DFT (PBEsol) predicts that MgAs2 [Pna21] (remark: without LO-TO splitting) has a highest Γ-point phonon frequency of 308 cm⁻¹.
r2SCAN+U gives AmVP2O8 [C2/m] an energy above the hull (EAH) of 22 meV per atom, a theoretical density of 5.45 g/cm3 and a ΔEf with SOC of -2.818 eV atom⁻¹.
hybrid DFT (HSE06) gives Al2Cs2Sb2O7 [P-3m1] a computed energy band gap of 4.72 eV.
hybrid DFT (HSE06) gives SnIn2MgAs4 [I-42m] a computed lowest direct bandgap of 0.92 eV.